- PdCo<sub>3</sub>GeSi<sub>3</sub> (R3): GGA-PBEsol elastic modulus C<sub>33</sub> 334.9 GPa, elastic modulus C<sub>44</sub> 81.69 GPa, VRH Poisson's ratio 0.319, polycrystalline longitudinal sound velocity 6.375 km s⁻¹, transverse elastic wave velocity in the polycrystal 3.285 km s⁻¹, elastic Debye temperature θ<sub>D</sub> 482.2 K
- Ta2In2C (R-3m): GGA-PBEsol elastic modulus C<sub>33</sub> 286.1 GPa, elastic modulus C<sub>44</sub> 63.67 GPa, VRH Poisson's ratio 0.273, polycrystalline longitudinal sound velocity 4.588 km s⁻¹, transverse elastic wave velocity in the polycrystal 2.563 km s⁻¹, elastic Debye temperature θ<sub>D</sub> 329.4 K
- zinc cyanamide (ZnCN<sub>2</sub>) (P6<sub>3</sub>/mmc): GGA-PBEsol elastic modulus C<sub>33</sub> 414.0 GPa, elastic modulus C<sub>44</sub> 6.62 GPa, VRH Poisson's ratio 0.393
- HfV<sub>2</sub>N (P4/nmm): GGA-PBEsol elastic modulus C<sub>33</sub> 379.9 GPa, elastic modulus C<sub>44</sub> 30.09 GPa, VRH Poisson's ratio 0.355, polycrystalline longitudinal sound velocity 5.768 km s⁻¹, transverse elastic wave velocity in the polycrystal 2.732 km s⁻¹, elastic Debye temperature θ<sub>D</sub> 394.3 K
- beta-lead fluoride: HSE elastic modulus C<sub>33</sub> 110 GPa, elastic modulus C<sub>44</sub> 22.7 GPa, elastic modulus C<sub>66</sub> 22.7 GPa [observed: C44 24.54 GPa (cubic, single crystal, 300 K)]
- Zr<sub>5</sub>Mo<sub>2</sub> (I4/mmm): GGA-PBEsol elastic modulus C<sub>33</sub> 142.1 GPa, elastic modulus C<sub>44</sub> 55.44 GPa, VRH Poisson's ratio 0.328, polycrystalline longitudinal sound velocity 4.911 km s⁻¹, transverse elastic wave velocity in the polycrystal 2.483 km s⁻¹, elastic Debye temperature θ<sub>D</sub> 305.1 K
- Pd<sub>4</sub>Te (P-42<sub>1</sub>c): r²SCAN elastic modulus C<sub>33</sub> 150.7 GPa, elastic modulus C<sub>44</sub> 34.39 GPa, VRH Poisson's ratio 0.406, polycrystalline longitudinal sound velocity 4.063 km s⁻¹, transverse elastic wave velocity in the polycrystal 1.614 km s⁻¹, elastic Debye temperature θ<sub>D</sub> 211.1 K
- NbRuN (P4/nmm): HSE elastic modulus C<sub>33</sub> 511.4 GPa, elastic modulus C<sub>44</sub> 153.1 GPa, VRH Poisson's ratio 0.259, polycrystalline longitudinal sound velocity 7.545 km s⁻¹, transverse elastic wave velocity in the polycrystal 4.303 km s⁻¹, elastic Debye temperature θ<sub>D</sub> 626.2 K
- InSi<sub>2</sub>HS (P3m1): rev-vdW-DF2 elastic modulus C<sub>33</sub> 23.41 GPa, elastic modulus C<sub>44</sub> 13.75 GPa, VRH Poisson's ratio 0.208
- CsScS2 (P63/mmc), on the lattice of CsTmS2: r²SCAN elastic modulus C<sub>33</sub> 77.54 GPa, elastic modulus C<sub>44</sub> 20.84 GPa, VRH Poisson's ratio 0.214, polycrystalline longitudinal sound velocity 4.291 km s⁻¹, transverse elastic wave velocity in the polycrystal 2.588 km s⁻¹, elastic Debye temperature θ<sub>D</sub> 279.0 K
- δ-aluminum oxyhydroxide (Pmn2<sub>1</sub>): HSE06+D3 elastic modulus C<sub>33</sub> 383 GPa, elastic modulus C<sub>44</sub> 184 GPa, elastic modulus C<sub>66</sub> 138 GPa
- scheelite-type calcium molybdate (I4<sub>1</sub>/a): r²SCAN elastic modulus C<sub>33</sub> 132 GPa, elastic modulus C<sub>44</sub> 36.9 GPa, elastic modulus C<sub>66</sub> 46.1 GPa [observed: C33 126.5 GPa (single crystal), C44 36.9 GPa (tetragonal 4/m, single crystal), C66 45.1 GPa (single crystal)]